DFT results

Formula & Space group & Theory & Result \\
\hline
Hf2PdCu & P4/mmm & PET-OMAD-S (machine-learned potential) & lowest Γ-point phonon frequency excluding acoustic modes (imaginary reported as negative) 81.39 cm⁻¹ \\
Mg4RhNi & I422 & DFT (PBEsol) & lowest Γ-point phonon frequency excluding acoustic modes (imaginary reported as negative) 71.03 cm⁻¹; 300 K lattice-scattering resistivity in the basal plane 6.211 micro-ohm cm; phonon contribution to the c-axis resistivity at 300 K 12.80 micro-ohm cm; electron-phonon coupling constant λ 0.199; electron MFP at 300 K 17.18 nm \\